Calculated properties

Q: What does r2SCAN+U give for AgPb$_2$Cu$_2$V$_3$O$_{12}$ (#142)?
A: The cell volume V (160 atoms) is 2069 Å³ and the volume per atom is 12.93 Å³.

Q: What does PBE+D3 give for Fe2Ge3 (P-4c2)?
A: The volume of the unit cell (20 atoms) is 267.0 Å³.

Task: estimate the r2SCAN+rVV10 result for Cs$_4$Au$_2$O (#51).
Answer: unit cell volume (14 atoms) 526.8 Å³

Q: What does PBE+D3 give for almandine garnet Fe$_3$Al$_2$Si$_3$O$_{12}$ (remark: D3 may have made this false)?
A: The cell volume (160 atoms) is 1538 Å³.

Q: What does r2SCAN give for Cs2KRuH6 (Fm-3m)?
A: The conventional cell volume is 708.8 Å³ and the number of formula units Z is 4.

Task: estimate the PET-MAD-S 1.6 (machine-learned potential) result for AlBN2 (R3m).
Answer: unit cell volume (hexagonal axes) 97.98 Å³ and number of formula units Z 3

Q: What does LDA give for NaVWO6 (P1)?
A: The unit cell volume (Z = 1) is 103.0 Å³ and the volume per atom is 11.45 Å³.

Q: What does r2SCAN give for Ca$_6$Ir$_6$AlGa$_2$ (#71)?
A: The conventional cell volume is 614.1 Å³ and the number of atoms in the cell is 30.

Q: What does r2SCAN give for Ba$_3$HfTi$_2$O$_9$ (#194)?
A: The volume of the conventional unit cell (30 atoms) is 416.4 Å³.

Q: What does LAK give for CaLaAl$_2$Si$_2$ (#164)?
A: The unit-cell volume (Z = 1) is 137.6 Å³ and the volume per atom is 22.93 Å³.

Q: What does r2SCAN+D3(BJ) give for Au$_2$HgSiS$_2$Se$_2$ (#42)?
A: The cell volume (32 atoms) is 746.4 Å³.

Q: What does HSE06+D3 give for Kr (P63/mmc)?
A: The cell volume V is 110.5 Å³ and the number of atoms in the cell is 2.

Q: What does MS2 give for rock-salt PbSe (#225)?
A: The volume of the unit cell is 229.5 Å³, the number of atoms in the cell is 8 and the volume per atom is 28.69 Å³.

Task: estimate the PBEsol result for SrLuAgSe$_3$ (#12).
Answer: unit-cell volume 589.5 Å³, number of formula units Z 4 and volume per atom 24.56 Å³

Task: estimate the r2SCAN result for SrPdGa$_2$ (#63).
Answer: unit cell volume 348.5 Å³ and number of formula units Z 4

Task: estimate the PBEsol result for NaAlGeO$_4$ (#82).
Answer: unit cell volume 196.9 Å³ and number of atoms in the cell 14

Task: estimate the SevenNet-0 (machine-learned potential) result for Ga2AlInN3P (Pm).
Answer: volume of the conventional unit cell (Z = 1) 116.6 Å³

Q: What does MS-B86bl give for OsFeP$_2$ (#26)?
A: The unit cell volume (8 atoms) is 98.77 Å³.

Task: estimate the r2SCAN result for CuAlSTe (#1).
Answer: cell volume V (16 atoms) 362.4 Å³

Q: What does r2SCAN+D3(BJ) give for CaRuAs (#129)?
A: The unit cell volume (Z = 2) is 116.6 Å³.

Task: estimate the PBE result for Ta$_3$SiGe$_4$ (#215).
Answer: volume of the conventional unit cell 197.2 Å³ and number of atoms in the cell 8

Task: estimate the GFN1-xTB (tight binding) result for MoSSe (P-3m1) (remark: doubtful: it relaxed to a cell whose proportions differ from the given one's by over 8%).
Answer: conventional cell volume 227.9 Å³ and number of atoms in the cell 12

Q: What does PET-OMat-S (machine-learned potential) give for Mo$_2$CuAl (#123)?
A: The cell volume is 58.39 Å³ and the number of formula units Z is 1.

Task: estimate the PBEsol result for ZnCdGe2As4 (P1).
Answer: cell volume (24 atoms) 567.8 Å³

Task: estimate the PET-OMAD-S (machine-learned potential) result for perovskite CdTiO$_3$ (#62).
Answer: unit cell volume (20 atoms) 217.8 Å³

Task: estimate the HSE06 result for Ba$_3$Hf$_2$ZrP$_6$ (#12).
Answer: volume of the unit cell 589.3 Å³ and number of atoms in the cell 24

Q: What does r2SCAN+rVV10 give for Sn$_3$O$_5$ (#10)?
A: The unit-cell volume (32 atoms) is 439.4 Å³.

Q: What does PBE give for CdGeS2 (Pm)?
A: The unit-cell volume is 84.24 Å³, the number of atoms in the cell is 4 and the volume per atom is 21.06 Å³.

Q: What does r2SCAN+rVV10 give for C$_6$O$_3$N$_6$ (#176)?
A: The unit-cell volume (30 atoms) is 379.2 Å³.

Q: What does r2SCAN+rVV10 give for K2Na2InAl3Bi4Sb12 (Pm)?
A: The conventional cell volume is 784.3 Å³ and the number of formula units Z is 1.

Q: What does PBEsol give for Ta$_2$NbGe$_6$ (#21)?
A: The cell volume (Z = 2) is 285.1 Å³.

Q: What does PET-MAD-S 1.6 (machine-learned potential) give for Ca$_3$Zn$_4$ (#71)?
A: The cell volume V (Z = 2) is 340.1 Å³ and the volume per atom is 24.29 Å³.